Computed values

hcp nickel (temperature: 600 K) was studied in r²SCAN, where its cubic anharmonic force as a percentage of the harmonic force at classical thermal displacements equals 25, its percentage contribution of four-phonon processes to the scattering of heat-carrying phonons equals 29 and its 100 × κC/(κP + κC) equals 2. Within r²SCAN+U, Mg3Ti9O20 (P1) is found to have an elastic tensor component C24 of -0.1 GPa, an elastic tensor component C25 of 0.0 GPa, an elastic tensor component C26 of 2.7 GPa, an elastic tensor component C34 of -0.1 GPa, an elastic tensor component C35 of -0.1 GPa and an elastic tensor component C36 of 11.1 GPa. PdSbTe (P21/c) was studied in r²SCAN+rVV10, where its computed Eg equals 0.00 eV. In experiments on PdSbTe (cobaltite type), the band gap is 0 eV (a metal, no gap). Within MACE-MPA-0 (machine-learned potential), ordered Hf₁.₅Zr₀.₅Al (P3̄m1, no. 164) is found to have a lowest Γ-point phonon frequency excluding acoustic modes (imaginary reported as negative) of 69.36 cm⁻¹. Within r²SCAN+rVV10, P4̄m2 AlInP₂(112) [zincblende (110)]/I4̄2d ZnSnP₂(110), lattice match 2 (remark: not checked against measurements) is found to have a valence band offset of AlInP₂ with respect to ZnSnP₂ of -0.30 eV and a conduction band offset of AlInP₂ with respect to ZnSnP₂ of 0.21 eV. Ca2La2Rh3 (R-3m) was studied in r²SCAN, where its σ_abs/V for a small spherical nanoparticle in water at λ = 400–700 nm equals 21 μm²/μm³ and its σ_abs/V for a small spherical nanoparticle in water at λ = 700–1350 nm equals 5.2 μm²/μm³. Within GGA-PBEsol, D022 VPd3 (I4/mmm) is found to have a net spin moment of 0.08 μ_B/atom. Within r²SCAN+rVV10, SrSnGe₂S₆ (C2/c, no. 15) is found to have an atomic volume of 25.1 Å^3/atom. Within r²SCAN, Gd3AlVS7 (P63) is found to have a me* (DOS) of 7.7 m₀, a CB effective density of states at room temperature of 5.3e+20 per cm³, a ΔE to next CB (same spin) of 0.01 eV, an effective mass of a hole (m*h) of 2.4 m₀, a hole density-of-states effective mass of 4.6 m₀ and a valence-band effective DOS at room temperature of 2.5e+20 per cm³. Within HSE06, the Mn–Au complex (Mnᵢ–Au_Si) in c-silicon is found to have a binding energy (EF at the VBM, > 0 is attractive) of 0.83 eV, a binding energy (EF at midgap, > 0 is attractive) of 1.54 eV, a binding energy (EF at the CBM, > 0 is attractive) of 1.79 eV and a binding energy (neutral defects, > 0 is attractive) of 1.92 eV. Within HSE12s, RuPt₅Pd₄ (P4/mmm, no. 123) is found to have an electronic density of states near the Fermi level (within about 0.2 eV) of 1.122 states/eV per atom. Ti2Ta2Mo3 (C2/m) was studied in r²SCAN, where its spectral position of the reflectivity minimum equals 410 nm and its dip reflectivity R_dip equals 53 %. Nd₅O₄(TeO₃)₂Cl₃ (C2/m, no. 12) was studied in r²SCAN (remark: has imaginary modes), where its wavenumber of the most imaginary phonon mode equals -16 cm⁻¹, its highest phonon frequency ω_max equals 878 cm⁻¹ and its frequency of the highest longitudinal optical (LO) mode at the Γ point equals 878 cm⁻¹. CsNaMgTe₂ (C2/m, no. 12) was studied in r²SCAN+rVV10 shifted to the HSE06 gap, where its static index of refraction (electronic only) equals 2.12, its high-frequency dielectric constant equals 4.49, its index of refraction at 589 nm equals 2.25, its zero-frequency electronic birefringence Δn(0) equals 0.029, its refractive-index anisotropy at 589 nm equals 0.042 and its Abbe number equals 11. TbDyCu₂O₂Se₂ (P4mm, no. 99) was studied in r²SCAN, where its mean Bader basin volume V_Bader of Tb equals 14.8 Å3, its mean Bader basin volume V_Bader of Dy equals 14.4 Å3, its mean Bader basin volume V_Bader of Cu equals 13.1 Å3, its mean Bader basin volume V_Bader of O equals 12.1 Å3 and its mean Bader basin volume V_Bader of Se equals 25.5 Å3. ZrAuIn (F4̄3m, no. 216) was studied in r²SCAN, where its elastic tensor component C11 equals 179 GPa, its elastic tensor component C12 equals 88.8 GPa and its elastic tensor component C44 equals 64.7 GPa. Within r²SCAN, Gd2Cu(SO4)2(TeO3)2 (P-1) is found to have a net spin moment of 0.00 μ_B/atom. Within r²SCAN, Sr2CaAg3 (P-3m1) is found to have a σ_abs/V for a small spherical nanoparticle in water at λ = 400–700 nm of 35 μm²/μm³ and a σ_abs/V for a small spherical nanoparticle in water at λ = 700–1350 nm of 13 μm²/μm³. Rh₄CuGa₃ (R3̄m, no. 166) was studied in r²SCAN, where its bare intraband plasma frequency ħω_p equals 5.06 eV, its smallest principal value of unscreened ħω_p equals 4.66 eV, its energy of the lowest plasmon mode equals 19.98 eV, its solar absorptance at zero transmittance equals 44 %, its luminous transmittance of a 10 nm thick film equals 26 % and its width of the energy range where the principal components of Re ε differ in sign equals 0.00 eV. Within r²SCAN, the vacancy–Zr complex (Vac_Al–Zr_Al) in wurtzite aluminum nitride is found to have a (2+/+) charge transition level above the VBM of -0.45 eV, a (+/0) charge transition level above the VBM of 0.52 eV, a (0/-) charge transition level above the VBM of 1.45 eV and a (-/2-) charge transition level above the VBM of 1.93 eV. Al₃Sn(BO₃)₄ (R32, no. 155) was studied in r²SCAN, where its band gap pressure coefficient equals 1.8 meV/GPa, its computed band gap volume deformation potential equals -0.34 eV, its computed dE_g^dir/d ln V equals -0.37 eV and its bulk modulus of elasticity equals 190 GPa. Li at the Be position (Li_Be) in BeSiAsP (Cc, no. 9) (at the chemical potential limit most favorable to the defect) was studied in r²SCAN with HSE06 band edges, where its ΔEf(q = 0) with the Fermi energy at the VBM equals 1.75 eV and its ΔEf(q = -1) with the Fermi energy at the VBM equals 1.80 eV. Ti₄SiC₂ (Cmcm, no. 63) was studied in r²SCAN, where its density of states at the Fermi level equals 0.43 per eV per atom. Sr2Ir2Si2B (C2/m) was studied in r²SCAN, where its ωp equals 3.32 eV, its rms band velocity at the Fermi level equals 5.30 ×10⁵ m/s, its ρλ equals 25.1 ×10⁻¹⁶ Ω m², its minimum plasma frequency equals 1.96 eV, its maximum plasma frequency equals 4.67 eV and its product of resistivity and electron mean free path along the most favourable axis equals 13.4 ×10⁻¹⁶ Ω m². SnTaO3 (C2) (at 300 K) was studied in r²SCAN, where its 50% thermal conductivity accumulation frequency equals 47 cm⁻¹ and its 90% thermal conductivity accumulation frequency equals 189 cm⁻¹. WCr₂PtC (P4/mmm, no. 123) (+1% (001) biaxial strain, out-of-plane dimension fixed) was studied in LDA, where its electronic density of states near the Fermi level (within about 0.4 eV) equals 0.988 states/eV per atom and its max. atomic spin moment ms equals 1.135 μB. BaAg2F4 (I41/a) was studied in r²SCAN, where its principal component of the electric field gradient at the fluorine site equals 5.09 ×10²¹ V/m² and its electric field gradient asymmetry η at the fluorine nucleus equals 0.35. lithium hydroxide chloride (Pnma, no. 62) was studied in r²SCAN with spin–orbit coupling, where its valence-band spin-splitting energy equals 0.00 meV, its spin-splitting parameter α of the valence band equals 0.00 eV Å, its magnitude of the conduction-band spin splitting equals 0.00 meV and its spin-splitting parameter α of the conduction band equals 0.00 eV Å. Mo₃Se₂S₂ (C2/m, no. 12) was studied in r²SCAN, where its electronic density of states near the Fermi level (within about 0.2 eV) equals 0.660 states/eV per atom. Within r²SCAN+rVV10, I4/mcm W5Si3(110) on Fm-3m CoSi2(111) is found to have a work of separation W_sep of 3.65 J m⁻², a d_min (film–substrate) of 2.26 Å and a work function difference (W₅Si₃ minus CoSi₂) of -0.51 eV. Within r²SCAN, SrIn (Pmma, no. 51) is found to have a Re εr at 633 nm wavelength of -2.5 and an absorptive part ε2 of the complex permittivity for 633 nm light of 15. Ba₂ZnGa₃Ge₄ (P4̄m2, no. 115) was studied in r²SCAN, where its mean imaginary part of the interband dielectric function from 800 to 2500 nm equals 23.